Simulation summary

DFT-r2SCAN predicts that Mg2ZnAl in Pmmm has a magnitude of the Zn quadrupole coupling constant of 2.27 MHz, a highest zero-field quadrupole resonance frequency of the Zn nuclei of 0.665 MHz, an electric field gradient V_zz at Al of -0.70 ×10²¹ V/m², an EFG asymmetry parameter η at the Al site of 0.49, a magnitude of the Al quadrupole coupling constant of 2.48 MHz and a highest zero-field quadrupole resonance frequency of the Al nuclei of 0.714 MHz.

r2SCAN+U predicts that LuCrO4 in I4122 has a magnitude of the Cr quadrupole coupling constant of 38.6 MHz, a highest zero-field quadrupole resonance frequency of the Cr nuclei of 20.2 MHz, an electric field gradient V_zz at O of 4.19 ×10²¹ V/m², an EFG asymmetry parameter η at the O site of 0.95, a magnitude of the O quadrupole coupling constant of 2.60 MHz and a highest zero-field quadrupole resonance frequency of the O nuclei of 0.693 MHz.

DFT-r2SCAN predicts that Ca2Zn4InAl3 in P-4m2 has a magnitude of the In quadrupole coupling constant of 72.6 MHz and a highest zero-field quadrupole resonance frequency of the In nuclei of 12.1 MHz.

DFT-r2SCAN gives MgCu2Au8 in C2/m a magnitude of the Cu quadrupole coupling constant of 3.90 MHz and a highest zero-field quadrupole resonance frequency of the Cu nuclei of 1.95 MHz.